DFT results

Al2Ga2N3P (#156), in the In2Al2N3P lattice; r²SCAN (remark: without LO-TO splitting); highest zone-center phonon: 619 cm-1